TeSeO4 (space group P21)
functional: optB88-vdW
total magnetic moment: 0.00 μB per formula unit